Formula; Symmetry; Method; Remark; Result; measured
lithium titanium sulfide (Li2TiS3); P-1, No. 2; r2SCAN meta-GGA; -; "density 2.66 g/cm³; cohesive energy E_c 4.34 eV/atom"; -
amorphous In75Zn13Ge12 oxide; -; r²SCAN+rVV10; a learned potential made the glass; density 6.45 g/cm³; -
CuSi3; Imma; r2SCAN meta-GGA; -; "density 3.43 g/cm³; ΔE vs. competing phases 75 meV per atom; cohesive energy E_c 4.43 eV/atom; total DOS at the Fermi energy 0.15 per eV per atom"; -
titanium tungsten oxide (TiW2O6); Pbcn, No. 60; r²SCAN+U; -; "density 8.45 g/cm³; ΔE vs. competing phases 32 meV per atom"; -
iron neptunium iodide (FeNpI6); P-31m, No. 162; r²SCAN+U+rVV10; -; density 5.52 g/cm³; -
strontium indium iodide (SrIn2I8); C2/m, No. 12; optB86b-vdW; -; "density 4.50 g/cm³; ΔE vs. competing phases 33 meV per atom"; -
CaAlO2; P21/c; r2SCAN meta-GGA; -; "density 3.26 g/cm³; ΔE vs. competing phases 55 meV per atom; cohesive energy E_c 5.81 eV/atom; total DOS at the Fermi energy 0.03 per eV per atom"; -
niobium sulfide (NbS3); Cmcm, No. 63; r²SCAN+rVV10; elastically unstable; density 4.27 g/cm³; NbS3 (distorted ZrSe3 type, P-1): density = 4.143 g/cm³
Ta3S2; Aem2; r2SCAN meta-GGA; -; "density 11.00 g/cm³; ΔE vs. competing phases -45 meV per atom; cohesive energy E_c 6.84 eV/atom; total DOS at the Fermi energy 0.07 per eV per atom"; -
RbAlTaO3F3; I2_12_12_1, No. 24; r2SCAN meta-GGA; -; "density 5.07 g/cm³; ΔE vs. competing phases 18 meV per atom; cohesive energy E_c 5.94 eV/atom"; -
CdPo; F-43m, No. 216; r²SCAN+rVV10; -; "density 7.08 g/cm³; ΔE vs. competing phases -179 meV per atom; cohesive energy E_c 2.19 eV/atom"; density = 7.2 g/cm³ (sphalerite)
melt-quenched amorphous Si29.8B5.4Al3.4Sr3.4O22.1N36; -; r²SCAN+rVV10; a learned potential made the glass; "density 2.897 g/cm³; E 138.650 GPa; average coordination number of the cations 4.111; average nearest-neighbor bond length 1.837 Å; energy of formation from the elements -1.744 eV/atom"; -
zinc zirconium molybdenum nitride (Zn2ZrMo4N8); P2/m, No. 10; r2SCAN meta-GGA; -; "density 7.57 g/cm³; ΔE vs. competing phases -20 meV per atom; cohesive energy E_c 5.35 eV/atom; total DOS at the Fermi energy 0.03 per eV per atom"; -
melt-quenched amorphous Si27.7Al8.8O53.4N10.2; -; r²SCAN+rVV10; a learned potential made the glass; density 2.61 g/cm³; -
melt-quenched amorphous Se-Te-Sb (34 at.% Te and 6 at.% Sb, balance Se); -; r²SCAN+rVV10; a learned potential made the glass; "density 5.052 g/cm³; E 17.1 GPa; average coordination number Z 2.17; average nearest-neighbor bond length 2.582 Å; energy of formation from the elements 0.0668 eV/atom"; -
Li9Ca2MgOF13; I4/mmm; r2SCAN meta-GGA; -; "density 2.90 g/cm³; ΔE vs. competing phases 29 meV per atom; cohesive energy E_c 4.70 eV/atom"; -
hafnium chromium nitride (HfCr2N); Amm2, No. 38; r2SCAN meta-GGA; doubtful; "density 8.611 g/cm³; average distance from each atom to its closest neighbor 2.050 Å"; -
ordered CuAlS0.5Se1.5; P1, No. 1; r2SCAN meta-GGA; -; "density 4.506 g/cm³; average distance from each atom to its closest neighbor 2.337 Å; lattice parameter a 6.698 Å; unit-cell edge length b 6.699 Å; unit-cell edge length c 7.805 Å; Al-site bond length averaged over the 4 nearest neighbours 2.367 Å"; -
lanthanum gallium selenide (La3GaSe2); Immm, No. 71; r²SCAN+rVV10; -; "density 6.11 g/cm³; ΔE vs. competing phases 33 meV per atom; cohesive energy E_c 5.26 eV/atom; total DOS at the Fermi energy 0.31 per eV per atom"; -
rock-salt GaN; Fm-3m; r2SCAN meta-GGA; -; "density 7.42 g/cm³; cohesive energy E_c 3.99 eV/atom"; "GaN (P63mc): cohesive energy = 4.56 eV per atom; GaN (wurtzite, P63mc): density = 6.095 g/cm³ (300 K)"
barylite-1O (BaBe2Si2O7); -; r2SCAN meta-GGA; -; "density 4.01 g/cm³; ΔE vs. competing phases -40 meV per atom; cohesive energy E_c 6.37 eV/atom"; BaBe2Si2O7 (barylite, Pna21): density = 4.038 g/cm³ (calculated from X-ray cell)
NaCaY2Mn2Zr2O12; Cc, No. 9; r2SCAN meta-GGA; -; "density 5.13 g/cm³; ΔE vs. competing phases 61 meV per atom; cohesive energy E_c 6.29 eV/atom"; -
palladium sulfide (Pd2S3); Pmmn, No. 59; optB86b-vdW; -; "density 4.84 g/cm³; ΔE vs. competing phases 72 meV per atom"; -
Y3PON4; I4/mcm, No. 140; r2SCAN meta-GGA; -; "density 5.74 g/cm³; ΔE vs. competing phases -15 meV per atom; cohesive energy E_c 6.24 eV/atom"; -
titanium manganese silicide (Ti2Mn3Si); P6_3/mmc, No. 194; r2SCAN meta-GGA; -; "density 5.92 g/cm³; cohesive energy E_c 4.33 eV/atom; total DOS at the Fermi energy 0.60 per eV per atom"; -
melt-quenched amorphous zirconium tantalum germanium oxide (Zr0.6Ta0.23Ge0.17O2.115); -; r²SCAN+rVV10; a learned potential made the glass; "density 5.909 g/cm³; E 115.410 GPa; average coordination number of the cations 5.968; average nearest-neighbor bond length 2.057 Å; energy of formation from the elements -3.177 eV/atom"; -
LaAs; Pm-3m; r²SCAN+rVV10; elastically unstable; density 6.87 g/cm³; -
PtTiSF6; I-42d, No. 122; r²SCAN+U+rVV10; -; "density 4.94 g/cm³; ΔE vs. competing phases 95 meV per atom"; -
Sn2GeSe3; P3m1, No. 156; r²SCAN+rVV10; -; density 5.91 g/cm³; -
amorphous Hf85Ta9Si6 oxide; -; r²SCAN+rVV10; a learned potential made the glass; density 9.06 g/cm³; -
amorphous Zn47In39Sn14 oxide; -; r²SCAN+rVV10; a learned potential made the glass; "density 6.349 g/cm³; E 106.758 GPa; average coordination number of the cations 4.996; average nearest-neighbor bond length 2.075 Å; energy of formation from the elements -1.685 eV/atom"; -
melt-quenched amorphous aluminum tantalum hafnium oxide (Al0.66Ta0.2Hf0.14O1.77); -; r²SCAN+rVV10; a learned potential made the glass; "density 5.618 g/cm³; E 156.204 GPa; average coordination number of the cations 5.184; average nearest-neighbor bond length 1.906 Å; energy of formation from the elements -3.259 eV/atom"; -